Compound	Symmetry	System	Functional	Polar phonon effective energy ħω_eff [meV]
orthorhombic ScCuPbS3	Cmcm, #63	temperature: 900, bands: hse06, carriers: electrons, doping: 19	phonons at Γ and the response to a field (r2SCAN)	21